Calculations on Y₅MgS₆ (C2/m) with r²SCAN yield a plasma frequency of 3.68 eV, a rms Fermi velocity of 5.53 ×10⁵ m/s, a resistivity times mean free path of 22.0 ×10⁻¹⁶ Ω m², a lowest plasma frequency of 3.08 eV, a highest plasma frequency of 4.29 eV and a resistivity times mean free path along best axis of 17.3 ×10⁻¹⁶ Ω m².
With r2SCAN+rVV10, we obtain for Mg₂ZnN₂ (C2/m) a mean electron effective mass of 0.21 electron masses.